Simulation summary

PBEsol predicts that Cd3Sn2Se2Te3 (C2/m) has a mean distance from the Cd site to its 6 nearest neighbours of 2.943 Å.